Calculated properties

crystal, space group, theory, remark, total magnetic moment [μB/formula unit]
NaFeAs3O9, "P-6c2, No. 188", PBE+U, -, 0.00
In4AsP3, Amm2, r²SCAN+rVV10, -, 0.00
TiFeCoSi, "F-43m, No. 216", PBEsol, other calculations of this phase find no net moment, 1.0
Sr5Zr2Ti2NbN10, "P4, No. 75", r²SCAN+rVV10, -, 0.00
Cr2MnSb3, P-3m1, PBE, another spin order may be lower, 8.08
Ca2InN, "Cmcm, No. 63", PBEsol, -, 0.00
Rb3ReO5, "P21, No. 4", r²SCAN0, -, 0.00
Cu5S2Cl3, "P3m1, No. 156", r2SCAN, -, 0.00
ilmenite CoTiO3, -, AM05, -, 3.0
GaTaO4, "I41/a, No. 88", r2SCAN, -, 0.00
TlCuFe2Se2S2, Pm, r2SCAN, -, 0.00
Ba8PbW16O51(TeO3)7, Cm, r2SCAN, -, 0.00
Co4SiGe, "Pmn21, No. 31", r2SCAN, -, 3.19
TiV4W8Hg2, "P21/c, No. 14", r2SCAN, -, 0.00
Ir3Si, "I4/mcm, No. 140", PBEsol, -, 0.00
spinel Sn3N4, "Fd-3m, No. 227", HSE06, -, 0.00
NbCoGa5, "P4/mmm, No. 123", BEEF-vdW, -, 0.00
V5Si3, I4/mcm, HSEsol, -, 0.00
Li3CrF6, "R3, No. 146", r²SCAN+U, the magnetic order is undecided, 3.0
CoO2, "Pnnm, No. 58", r²SCAN+U, -, 1.00
WFe2Al, "Fm-3m, No. 225", r2SCAN, not the ground state, 0.94
TmHg, "Pm-3m, No. 221", PBEsol+U+SOC, other calculations of this phase find no net moment, 0.60
perovskite YbVO3, -, HSE12, -, 1.0
Ru2Pt4CoCu, "C222, No. 21", TM, another spin order may be lower, 2.45